Calculated properties

Within r2SCAN, with a core hole, BaLa2NiO5 (space group P-421m) (element: O) is found to have a mean E_B(O 1s) with the core hole included of 529.24 eV and a site-to-site spread in O 1s binding energy (max − min) of 0.23 eV.